Simulation summary

formula & symmetry & functional & result \\
\hline
InNaSe2 & P-3m1 & SevenNet-0 (machine-learned potential) & volume of the conventional unit cell 101.1 Å³; number of formula units Z 1 \\
Mg26Ba7P7 & P4/mmm & r2SCAN meta-GGA & unit cell volume (40 atoms) 1077 Å³; volume per atom 26.93 Å³ \\
ZnHg2S3 & Imm2 & r2SCAN+rVV10 & unit cell volume (12 atoms) 279.2 Å³ \\
MgAg2O2 & P-1 & r2SCAN meta-GGA & volume of the conventional unit cell (Z = 16) 1150 Å³ \\
NaBiTi2O6 & C2/m & r2SCAN meta-GGA & unit cell volume 305.7 Å³; number of formula units Z 2; volume per atom 15.29 Å³ \\
InPt2Hf2As & I-42d & r2SCAN meta-GGA & unit cell volume 488.6 Å³; number of atoms in the cell 24 \\
Ga2Cu3FeTi2 & Pn-3m & r2SCAN meta-GGA & cell volume (16 atoms) 211.2 Å³; volume per atom 13.20 Å³ \\
alpha-gadolinium metal & - & vdW-DF3-opt2 & volume of the conventional unit cell (2 atoms) 62.82 Å³ \\
Au2V4CN & P-3m1 & DFT-LDA & volume of the unit cell (8 atoms) 93.78 Å³; volume per atom 11.72 Å³ \\
Sn2RbSb3O12 & R-3 & MACE-MPA-0 (machine-learned potential) & cell volume V (hexagonal axes) 1881 Å³; number of atoms in the cell 108 \\
MoRu2Al & Fm-3m & DFT-LDA & volume of the unit cell (16 atoms) 217.7 Å³; volume per atom 13.61 Å³ \\
La3P2Se & Immm & MACE-MPA-0 (machine-learned potential) & cell volume (Z = 2) 335.8 Å³ \\
Ca6SbB2O6As & P-3m1 & r2SCAN meta-GGA & unit cell volume (Z = 1) 280.6 Å³; volume per atom 17.54 Å³ \\
FeZr6Te2 & P-62m & MACE-MPA-0 (machine-learned potential) & conventional cell volume 190.4 Å³; number of atoms in the cell 9 \\
SrMnO6S & Pnma & r2SCAN+U & cell volume V 499.7 Å³; number of atoms in the cell 36 \\
Al4InNAs4 & Imm2 & MS-B86bl & unit cell volume (20 atoms) 417.5 Å³ \\
AlV3C2 & P63/mmc & optB86b-vdW & cell volume V 130.8 Å³; number of atoms in the cell 12; volume per atom 10.90 Å³ \\
SrLiN & P42/mmc & r2SCAN meta-GGA & unit cell volume 108.0 Å³; number of formula units Z 2 \\
InNiBa & P63/mmc & N12 & cell volume V (Z = 2) 165.8 Å³; volume per atom 27.64 Å³ \\
Ir2Ca3Ge2 & Pbcm & r2SCAN meta-GGA & conventional cell volume (Z = 4) 603.1 Å³; volume per atom 21.54 Å³ \\
Hf2CsSb3O12 & R-3c & PBE0 & unit cell volume (hexagonal axes, Z = 6) 2002 Å³ \\
CsLiThTe3 & Cmcm & r2SCAN+rVV10 & unit-cell volume 893.0 Å³; number of formula units Z 4 \\
Ta2Ca3O3S4 & P63 & HSE12s & unit-cell volume (24 atoms) 447.3 Å³ \\
K3SbO4 & P2/c & r2SCAN meta-GGA & unit cell volume (Z = 2) 259.0 Å³ \\
MgCN2 (magnesium cyanamide) & P63/mmc & PET-OMAD-S (machine-learned potential) & volume of the unit cell 86.72 Å³; number of formula units Z 2 \\
RhCu2Al4 & Cmmm & r2SCAN meta-GGA & unit-cell volume 199.5 Å³; number of atoms in the cell 14; volume per atom 14.25 Å³ \\
Y3PS2 & P-3m1 & PET-OMat-S (machine-learned potential) & volume of the conventional unit cell 130.1 Å³; number of formula units Z 1; volume per atom 21.69 Å³ \\
CsSeO4 & P-1 & MACE-MPA-0 (machine-learned potential) & unit cell volume (Z = 2) 253.5 Å³ \\
AlIrMo6 & P4/mmm & DFT-LDA & conventional cell volume 117.7 Å³; number of formula units Z 1 \\
InFe7CN & P42/mmc & DFT (PBEsol) & conventional cell volume (20 atoms) 210.6 Å³ \\
Pb2Si5C5Sn2 & R3m & r2SCAN meta-GGA & unit cell volume (hexagonal axes, 42 atoms) 718.3 Å³ \\
GaFe19N5 & P4/m & r2SCAN meta-GGA & unit cell volume 273.5 Å³; number of atoms in the cell 25; volume per atom 10.94 Å³ \\